First-principles data

At the PET-OMAD-S (machine-learned potential) level, Cd2Zn2SeS3 (space group C2) shows a unit-cell volume (16 atoms) of 360.9 Å³.
According to PBEsol, Y4AsBi3 (space group #65) has a volume of the conventional unit cell (16 atoms) of 457.8 Å³.
At the r2SCAN+D4 level, Hg2(OH)F3·H2O (space group #6) shows a unit cell volume (Z = 1) of 121.9 Å³.
According to PET-OMAD-S+D3(BJ) (machine-learned potential), Cd5Hg2SeTe6 (space group #44) has a volume of the unit cell (28 atoms) of 900.8 Å³.
At the PBEsol level, triclinic CuWO4 (space group #2) shows a unit cell volume (Z = 2) of 132.3 Å³.
At the r2SCAN+rVV10 level, the calcium cadmium antimonide Ca2CdSb2 (space group #62) shows a unit cell volume of 585.6 Å³ and a number of atoms in the cell of 20.
According to HSE06, Pb2SeTe (space group #187) has a volume of the unit cell of 474.7 Å³, a number of formula units Z of 3 and a volume per atom of 39.56 Å³.
At the r2SCAN level, intermetallic Nd2Ni2In (space group #127) shows a unit cell volume of 215.0 Å³, a number of formula units Z of 2 and a volume per atom of 21.50 Å³.
At the PET-MAD-S 1.6 (machine-learned potential) level, intermetallic Ti2Pt3 (space group #71) shows a cell volume (10 atoms) of 154.3 Å³ and a volume per atom of 15.43 Å³.
At the PBEsol level, the cobalt hafnium silicide Co2HfSi2 (space group #139) shows a volume of the unit cell (Z = 2) of 129.6 Å³ and a volume per atom of 12.96 Å³.
According to r2SCAN+D3(BJ), Hf2TiS2Se4 (space group #2) has a unit cell volume of 209.1 Å³ and a number of atoms in the cell of 9.
At the PBEsol level, the copper aluminum chromium selenide CuAlCr2Se6 (space group #146) shows a conventional cell volume (hexagonal axes) of 568.7 Å³, a number of formula units Z of 3 and a volume per atom of 18.96 Å³.
According to PBEsol, Cs2PtClF5 (space group I4mm) has a cell volume V (Z = 2) of 393.5 Å³.
According to PBEsol, YTeCl (space group #186) has a unit cell volume of 181.6 Å³ and a number of atoms in the cell of 6.
According to r2SCAN, intermetallic Ag2In (space group #136) has a conventional cell volume of 341.5 Å³ and a number of atoms in the cell of 18.
At the PBEsol level, the potassium zirconium tantalum sulfide K2ZrTaS6 (space group #225) shows a cell volume of 940.5 Å³ and a number of atoms in the cell of 40.
According to r2SCAN, the cadmium mercury zinc telluride CdHg3Zn4Te8 (space group #156) has a unit cell volume of 510.7 Å³ and a number of atoms in the cell of 16.
According to r2SCAN, LaPd2Ga2 (space group P4/nmm) has a unit-cell volume of 196.1 Å³, a number of atoms in the cell of 10 and a volume per atom of 19.61 Å³.
At the r2SCAN level, Ca2AgTa3O10 (space group I-4m2) shows a volume of the unit cell of 446.7 Å³ and a number of atoms in the cell of 32.
According to PBE, the niobium carbide NbC2 (space group #191) has a unit cell volume (Z = 1) of 27.59 Å³ and a volume per atom of 9.198 Å³.
At the PBEsol level, Ca4MgZn3 (space group I4/mmm) shows a unit cell volume (32 atoms) of 799.3 Å³.
According to r2SCAN, Pb3O4 (space group P42/mbc) has a unit cell volume of 525.3 Å³ and a number of formula units Z of 4.
At the LDA level, ZrSiO4 (space group #113) shows a cell volume of 119.0 Å³, a number of formula units Z of 2 and a volume per atom of 9.918 Å³.
At the PBE level, CdSnCuO3 (space group Pmm2) shows a unit cell volume (Z = 2) of 218.2 Å³ and a volume per atom of 18.19 Å³.
According to r2SCAN+U, the potassium molybdenum oxide K3MoO4 (space group #31) has a volume of the conventional unit cell of 336.6 Å³, a number of atoms in the cell of 16 and a volume per atom of 21.04 Å³.
At the r2SCAN+rVV10 level, the tantalum telluride Ta2Te5 (space group #11) shows a unit cell volume (14 atoms) of 387.9 Å³.
At the MACE-MPA-0+D3(BJ) (machine-learned potential) level, α-Si3N4 shows a volume of the conventional unit cell of 292.9 Å³, a number of atoms in the cell of 28 and a volume per atom of 10.46 Å³.
According to HSE06, the cobalt nickel silicide Co3Ni2Si5 (space group #123) has a volume of the conventional unit cell (10 atoms) of 106.6 Å³.
According to r2SCAN+rVV10, MgZn3Ga2Sb2N8 (space group #1) has a volume of the conventional unit cell of 199.4 Å³ and a number of atoms in the cell of 16.
According to r2SCAN+rVV10, the indium gallium selenide In2GaSe3 (space group #12) has a cell volume (Z = 4) of 664.0 Å³.
At the r2SCAN+U level, the lithium indium plutonium iodide LiIn2PuI6 (space group #146) shows a volume of the unit cell (hexagonal axes) of 1261 Å³, a number of atoms in the cell of 30 and a volume per atom of 42.04 Å³.
At the r2SCAN+rVV10 level, ZrSb (space group P213) shows a cell volume (8 atoms) of 180.8 Å³.